Pd2AgCu3 in P4/mmm
functional: WC
E_f: -0.05 eV/atom